Simulation summary

DFT-r2SCAN run on Y3CoAl3Sn2 (P-62m) finished: unit-cell volume (9 atoms) = 192.1 Å³, volume per atom = 21.34 Å³
r²SCAN+U+rVV10 run on CaNiF6 (R-3) finished: volume of the conventional unit cell (hexagonal axes) = 295.4 Å³, number of formula units Z = 3, volume per atom = 12.31 Å³
DFT-PBE run on F6 Rb2 Ru1 (P-3m1) finished: conventional cell volume = 158.7 Å³, number of formula units Z = 1
optPBE-vdW run on Cd2HgSe3 (Cc) finished: cell volume V (Z = 4) = 733.0 Å³
AM05 run on Rb2NaBiF6 (P4/mmm) finished: unit-cell volume = 198.8 Å³, number of formula units Z = 1
r²SCAN+U+rVV10 run on Cl4 Mo1 (P-1) finished: cell volume (10 atoms) = 245.7 Å³
BEEF-vdW run on Br2 Se2 Zr1 (C2/m) finished: cell volume V = 612.6 Å³, number of atoms in the cell = 20
PET-MAD-S 1.6 (machine-learned potential) run on F1 Nb2 (Fmmm) finished: volume of the unit cell = 191.1 Å³, number of formula units Z = 4
DFT-PBE run on HfTeF2 (P4/mmm) finished: unit-cell volume (Z = 1) = 94.83 Å³
MACE-MPA-0 (machine-learned potential) run on Cu2 Mg1 S1 Si1 Te3 (Cm) finished: cell volume V (Z = 2) = 416.8 Å³
r²SCANh run on Be8 Mg8 P32 Pb1 Sn15 (P1) finished: unit-cell volume = 1423 Å³, number of formula units Z = 1, volume per atom = 22.24 Å³
DFT (LDA) run on TiGeO4 (I41md) finished: unit-cell volume (24 atoms) = 232.9 Å³, volume per atom = 9.703 Å³